{"formula": "Cd2 Pb1 S3", "sg": "P3m1", "xc": "HSE06 hybrid DFT", "unit-cell volume [Å³]": 342.4, "number of formula units Z": 2}
{"formula": "H1 Se2 Ta1", "sg": "Cm", "xc": "r2SCAN+D3(BJ)", "unit-cell volume [Å³]": 134.7, "number of atoms in the cell": 8}
{"formula": "Ba2 S3 Y1", "sg": "P-3m1", "xc": "r2SCAN+rVV10", "unit-cell volume (6 atoms) [Å³]": 166.2}
{"formula": "aluminum niobate", "sg": "F-43m", "xc": "MACE-MPA-0 (machine-learned potential)", "unit-cell volume (24 atoms) [Å³]": 585.5, "volume per atom [Å³]": 24.40}
{"formula": "Cs3Pu(PO4)2", "sg": "C2/m", "xc": "r2SCAN meta-GGA", "unit-cell volume [Å³]": 516.9, "number of atoms in the cell": 28}
{"formula": "Ge1 Ni1 Ti1", "sg": "Pnma", "xc": "r2SCAN meta-GGA", "unit-cell volume (12 atoms) [Å³]": 164.8, "volume per atom [Å³]": 13.73}
{"formula": "Ge2 Lu1 O7 Y1", "sg": "C2", "xc": "DFT (PBEsol)", "unit-cell volume [Å³]": 303.8, "number of atoms in the cell": 22}
{"formula": "Bi1 Cd2 P3 Pb1 Sn1", "sg": "P1", "xc": "MACE-MPA-0 (machine-learned potential)", "unit-cell volume (Z = 1) [Å³]": 238.8, "volume per atom [Å³]": 29.85}
{"formula": "Cs3La2ScS6", "sg": "Cm", "xc": "r2SCAN meta-GGA", "unit-cell volume (24 atoms) [Å³]": 734.0}
{"formula": "Cd1 Mg1 Se1 Te1", "sg": "I212121", "xc": "PET-OMAD-S (machine-learned potential)", "unit-cell volume (16 atoms) [Å³]": 485.1}
{"formula": "ScGe2", "sg": "Cmcm", "xc": "DFT (PBEsol)", "unit-cell volume (Z = 4) [Å³]": 213.2}
{"formula": "Mg1 Pb3 Sn1 Te5", "sg": "R3m", "xc": "PET-OMAD-S (machine-learned potential)", "unit-cell volume (hexagonal axes) [Å³]": 942.1, "number of atoms in the cell": 30, "volume per atom [Å³]": 31.40}